First-principles data

formula; symmetry; functional; cell volume [Å³]; number of atoms in the cell
monoclinic NbV₃Co₄Si₄; #6; PET-OMat-S (machine-learned potential); 149.3; 12